Computed values

Within DFT (PBEsol), orthorhombic Ti4V4CN7 (Amm2, orthorhombic) is found to have a volume of the conventional unit cell of 288.4 Å³ and a number of atoms in the cell of 32.
Within GFN1-xTB (tight binding), rhombohedral Sn2Si3Ge5 (R3m, rhombohedral) is found to have a cell volume (hexagonal axes) of 746.9 Å³ and a number of formula units Z of 3.
Within DFT (PBE), monoclinic CaLaCu4Ge4 (C2/m, monoclinic) is found to have a unit-cell volume of 362.7 Å³ and a number of formula units Z of 2.
monoclinic Mn5GeO8 (C2, monoclinic) was studied in DFT (r2SCAN), where its cell volume (28 atoms) equals 312.2 Å³.
monoclinic MoTaV2O8 (Cm, monoclinic) was studied in SevenNet-0 (machine-learned potential), where its unit-cell volume equals 321.0 Å³ and its number of formula units Z equals 2.
Within PET-OMat-S (machine-learned potential), cubic NaLaAuBi (F-43m, cubic) is found to have a cell volume V (Z = 4) of 451.2 Å³.
Within DFT (r2SCAN), monoclinic Mg2ZnO3 (Cc, monoclinic) is found to have a cell volume V of 283.8 Å³ and a number of formula units Z of 4.
Within DFT (PBE), Ta2SiGe (Pmmm) is found to have a conventional cell volume of 65.86 Å³ and a number of atoms in the cell of 4.
hexagonal molybdenum mononitride (P-62m, hexagonal) was studied in DFT (PBEsol), where its volume of the unit cell (Z = 3) equals 63.62 Å³ and its volume per atom equals 10.60 Å³.
tetragonal CsGa2SbTe2 (P-4m2, tetragonal) was studied in r2SCAN+rVV10, where its volume of the unit cell (Z = 1) equals 201.5 Å³.
elpasolite Rb2NaScF6 was studied in r2SCAN0, where its unit cell volume equals 622.0 Å³ and its number of atoms in the cell equals 40.
orthorhombic carborundum (Iba2, orthorhombic) was studied in hybrid DFT (HSE06), where its volume of the conventional unit cell (32 atoms) equals 344.6 Å³.